DFT results

compound; space group; functional; ε2 at 3 eV excluding the intraband (Drude) term; ε2 at 5 eV excluding the intraband (Drude) term
Ag₃Te₂Cl₂; C2/m; r2SCAN+rVV10; 5.0; 6.3